First-principles data

At the PBEsol level, monoclinic ordered InTe$_{0.5}$S$_{0.5}$ (space group Cm, no. 8) (remark: doubtful: it includes the strain energy of another functional's geometry) shows an energy relative to the ordered Pmn21 structure of -9.149 meV per atom.